According to r2SCAN with spin–orbit coupling, p-type carriers in Zr6O11 (Pmm2) (remark: The undoped crystal's own electrons and holes change the coefficient by 10 μV/K or more up to 10¹⁸ per cm³ at 600 K and up to 10¹⁹ at 900 K, and the second set's often at heavier doping and lower temperature too. Those values hang on the gap, and on giving electrons and holes the same relaxation time. r2SCAN usually makes a gap too narrow. HSE06 gives these bands a gap of 1.15 eV) has a Seebeck coefficient at 900 K (doping 1e+18 per cm³) of 35 μV/K, a Seebeck coefficient at 900 K (doping 1e+19 per cm³) of 292 μV/K, a Seebeck coefficient at 900 K (doping 1e+20 per cm³) of 283 μV/K and a Seebeck coefficient at 900 K (doping 1e+21 per cm³) of 124 μV/K.
According to LDA, Sn3CdO4 (Amm2) (on the lattice of Sn3ZnO4) has a theoretical band gap of 0.00 eV.
According to r2SCAN, LaPd2P2 (P4/nmm) has an elastic constant (C11) of 193 GPa, an elastic constant (C12) of 95.1 GPa, an elastic constant (C13) of 99.4 GPa, an elastic constant (C33) of 208 GPa, an elastic constant (C44) of 62.5 GPa and an elastic constant (C66) of 40.2 GPa.
According to r2SCAN with spin–orbit coupling, electrons in Ge3Te2Se (Pmmn) (remark: The undoped crystal's own electrons and holes change the coefficient by 10 μV/K or more up to 10¹⁸ per cm³ at 300 K, up to 10¹⁹ at 600 K and up to 10²⁰ at 900 K, and the second set's often at heavier doping and lower temperature too. Those values, of which some even have their sign reversed, hang on the gap, and on giving electrons and holes the same relaxation time. r2SCAN usually makes a gap too narrow. HSE06 gives these bands a gap of 0.44 eV) has a Seebeck coefficient at 600 K (doping 1e+19 per cm³) of -274 μV/K, a Seebeck coefficient at 600 K (doping 1e+20 per cm³) of -267 μV/K and a Seebeck coefficient at 600 K (doping 1e+21 per cm³) of -127 μV/K.
At the r2SCAN level, Y2NiIr4Ge3 (P-4m2) shows a mean Bader charge (Y) of 1.84 e, a mean Bader charge (Ni) of 0.05 e, a mean Bader charge (Ir) of -1.16 e and a mean Bader charge (Ge) of 0.30 e.
According to HSE06 with spin–orbit coupling, electrons in La2GeI2 (P-3m1) has a Seebeck coefficient at 900 K (doping 1e+18 per cm³) of -256 μV/K, a Seebeck coefficient at 900 K (doping 1e+19 per cm³) of -340 μV/K, a Seebeck coefficient at 900 K (doping 1e+20 per cm³) of -258 μV/K and a Seebeck coefficient at 900 K (doping 1e+21 per cm³) of -89 μV/K.
At the r2SCAN level, La4NiRu2 (Fdd2) shows a volume of 25.6 Å³ per atom.
At the r2SCAN on a learned potential's paths level, Y diffusion via vacancies in Y2Al (Pnma) (path: the easiest) shows a migration barrier of 0.49 eV.
At the r2SCAN level, Ba2Pt3ZnSi4 (P-4m2) shows an interband ε2 (3 eV) of 6.7 and an interband ε2 (5 eV) of 7.2.
At the r2SCAN level, Tc2Fe4Ga2C (P4/mmm) shows a net magnetic moment of 1.36 μB per atom.
According to TM, In3NP2 (C222) (remark: doubtful: it includes the strain energy of another functional's geometry) has a formation energy of -0.01 eV per atom.
According to r2SCAN, U2ReSi3 (P63/mmc) has a colour CIELAB (L*) of 78, a colour CIELAB (a*) of 0.00, a colour CIELAB (b*) of 2 and a colour CIELAB (C*) of 2.